DFT results

With r²SCANh, we obtain for Ra₂TiPoO₆ [#44] a volume of the unit cell of 311.4 Å³ and a number of atoms in the cell of 20.
Calculations on Rb₂BaOsO₆ [#12] with r²SCAN yield a volume of the unit cell of 352.4 Å³ and a number of atoms in the cell of 20.
With r²SCAN, we obtain for SrCaHgSn [#129] a volume of the unit cell of 240.5 Å³, a number of atoms in the cell of 8 and a volume per atom of 30.06 Å³.
With PET-OMat-S (machine-learned potential), we obtain for KGdTe4 [P4/nbm] a volume of the unit cell (12 atoms) of 425.8 Å³ and a volume per atom of 35.49 Å³.
With vdW-DF, we obtain for PBiO5 [C2/c] a volume of the unit cell (28 atoms) of 415.5 Å³.
With r²SCAN+rVV10, we obtain for ScZrN [P-6m2] a volume of the unit cell of 94.80 Å³, a number of atoms in the cell of 6 and a volume per atom of 15.80 Å³.
With AM05+U, we obtain for HfZrNiS₄ [#8] a volume of the unit cell (14 atoms) of 254.1 Å³.
Calculations on GdSBr [#14] with r²SCAN yield a volume of the unit cell of 321.8 Å³, a number of atoms in the cell of 12 and a volume per atom of 26.82 Å³.